Calculated properties

PBEsol+DMFT gives Co$_{4}$CO [Fdd2, no. 43] a Sommerfeld coefficient of 72.72 mJ/(mol K²). PBEsol+DMFT gives Nb$_{2}$W$_{3}$C$_{2}$N$_{3}$ [P3m1, no. 156] a Sommerfeld coefficient of 5.18 mJ/(mol K²). PBEsol+DMFT predicts that TiVPd$_{2}$Si$_{4}$ [P4/mmm, no. 123] has a Sommerfeld coefficient of 15.088 mJ/(mol K²). PBEsol+DMFT gives Zr2CoAu3 [P4mm] a Sommerfeld coefficient of 23.364 mJ/(mol K²). PBEsol+DMFT predicts that CoAl$_{6}$Ge$_{2}$ [P$\bar{6}$2m, no. 189] has a Sommerfeld coefficient of 4.374 mJ/(mol K²). PBEsol+DMFT predicts that BaRuP [P4/nmm] has a Sommerfeld coefficient of 4.875 mJ/(mol K²). PBEsol+DMFT gives Hf2Ti3NbN6 [P-3m1] a Sommerfeld coefficient of 13.73 mJ/(mol K²). PBEsol+DMFT predicts that LaFeSi$_{3}$ [I4mm, no. 107] (-3% [110] uniaxial strain) has a Sommerfeld coefficient of 5.825 mJ/(mol K²).